Simulation summary

## Ir7Zn in Fm-3m
r2SCAN results
unit cell volume: 451.8 Å³
number of atoms in the cell: 32

## Ba₂SrWO₆ in Fm3̄m, cubic
r2SCAN+D3(BJ)-ATM results
unit cell volume: 633.9 Å³
number of atoms in the cell: 40

## NbSi₂ in Cmcm, orthorhombic
SG4 results
unit cell volume: 176.0 Å³
number of atoms in the cell: 12

## LaMgPtGe2 in I-4m2
PET-OMat-S (machine-learned potential) results
unit cell volume: 203.9 Å³
number of atoms in the cell: 10
volume per atom: 20.39 Å³

## Al2Ge in P-3m1
r2SCAN+rVV10 results
unit cell volume: 57.39 Å³
number of formula units Z: 1

## SiC in Pnnm, orthorhombic
SevenNet-l3i5 (machine-learned potential) results
unit cell volume (8 atoms): 88.01 Å³
volume per atom: 11.00 Å³

## AlScO₃ in Pm3̄m, cubic
PBEsol results
unit cell volume (Z = 1): 46.99 Å³

## ScAl₂N₃ in P6̄m2, hexagonal
PBEsol results
unit cell volume: 132.3 Å³
number of atoms in the cell: 12

## Hf₃GeO₈ in P2, monoclinic
PBEsol results
unit cell volume (Z = 1): 134.2 Å³

## Y4BiP2 in Cmcm
r2SCAN+rVV10 results
unit cell volume: 733.9 Å³
number of atoms in the cell: 28
volume per atom: 26.21 Å³

## TiO₂ in C222₁, orthorhombic
PBE results
unit cell volume (Z = 8): 593.4 Å³

## Al₂PBi in P3m1, trigonal
SevenNet-0 (machine-learned potential) results
unit cell volume (12 atoms): 313.1 Å³

## Re₂C in P6₃/mmc, hexagonal
r2SCAN+rVV10 results
unit cell volume (6 atoms): 68.70 Å³
volume per atom: 11.45 Å³

## CsAsF4 in C2
WC results
unit cell volume (Z = 2): 248.5 Å³

## K₂Li₂Cd₂Se₃S in C2, monoclinic
PET-MAD-S 1.6 (machine-learned potential) results
unit cell volume: 506.4 Å³
number of formula units Z: 2

## Ba₂SrSiCl₂ in Immm, orthorhombic
PBEsol results
remark: doubtful: it relaxed to a cell whose proportions differ from the given one's by over 8%
unit cell volume: 390.6 Å³
number of atoms in the cell: 12

## Li₃La₃W₂O₁₂ in Ia3̄d, cubic
r2SCAN results
unit cell volume: 2021 Å³
number of formula units Z: 8

## TiCrB4 in P6/mmm
PET-OMat-S (machine-learned potential) results
unit cell volume (12 atoms): 96.80 Å³
volume per atom: 8.066 Å³

## Ga₂BP₃ in P3m1, trigonal
PET-OMat-S (machine-learned potential) results
unit cell volume (Z = 1): 106.0 Å³

## Sc₃In₂N₅ in C2/m, monoclinic
PET-MAD-S 1.6 (machine-learned potential) results
unit cell volume: 236.3 Å³
number of formula units Z: 2
volume per atom: 11.82 Å³

## Ta₂N in I4₁/amd, tetragonal
PBEsol results
unit cell volume: 155.8 Å³
number of atoms in the cell: 12

## TaW in Cmmm, orthorhombic
PBE results
unit cell volume: 68.17 Å³
number of formula units Z: 2
volume per atom: 17.04 Å³

## Fe in Fm3̄m, cubic
r2SCAN results
remark: doubtful
unit cell volume (4 atoms): 48.56 Å³

## Ba₅Bi₂Te₂ in R3, rhombohedral
r2SCAN+rVV10 results
unit cell volume (hexagonal axes): 3455 Å³
number of atoms in the cell: 81
volume per atom: 42.66 Å³

## FrCu(SO₄)₂ in P1̄, triclinic
r2SCAN results
unit cell volume: 186.4 Å³
number of atoms in the cell: 12

## KIBr₂ in P6₃/mmc, hexagonal
SevenNet-l3i5 (machine-learned potential) results
unit cell volume (Z = 2): 394.6 Å³

## Ba₂ThCd₂Sb₄ in C2/m, monoclinic
r2SCAN+rVV10 results
unit cell volume: 598.5 Å³
number of formula units Z: 2

## ZrHf₂SiO₈ in Pm, monoclinic
WC results
unit cell volume: 136.3 Å³
number of formula units Z: 1

## matlockite-type BaFI in P4/nmm
PBE results
unit cell volume: 182.2 Å³
number of formula units Z: 2

## Cu₂MgSiS₄ in Pmn2₁, orthorhombic
PBE results
unit cell volume: 305.0 Å³
number of formula units Z: 2

## AlBNAs in R3m, rhombohedral
PET-OMAD-S (machine-learned potential) results
unit cell volume (hexagonal axes, 12 atoms): 148.3 Å³

## BaNi2Al9 in P6/mmm
r2SCAN results
unit cell volume (12 atoms): 213.6 Å³